Simulation summary

We ran HSE on orthorhombic KAlO2 and found that its total magnetization per formula unit is 0.00 μ_B. We ran r²SCAN on monoclinic Au2 Ba2 Sn15 (C2/m) and found that its total magnetization per formula unit is 0.00 μ_B. When tetragonal Bi3 Pd1 (I4/mmm) is calculated with DFT-LDA, the total magnetization per formula unit is 0.00 μ_B. We ran vdW-DF-cx on Cr2GaC (P63/mmc) (remark: in its own antiferromagnetic order) and found that its total magnetization per formula unit is 0.00 μ_B. When tetragonal N2 Sb1 U2 (I4/mmm) is calculated with PBEsol+SOC, the total magnetization per formula unit is 2.39 μ_B. When tetragonal O4 Sr1 V1 Zn1 (I4mm) is calculated with GGA-PBE (remark: another spin order may be lower), the total magnetization per formula unit is 0.77 μ_B. When monoclinic Al5 Au1 Er6 O18 (P21) is calculated with r²SCAN0 (remark: 4f moments left out), the total magnetization per formula unit is 2.00 μ_B. When monoclinic Mg1 O2 V1 (C2/m) is calculated with LC-ωPBE, the total magnetization per formula unit is 0.00 μ_B.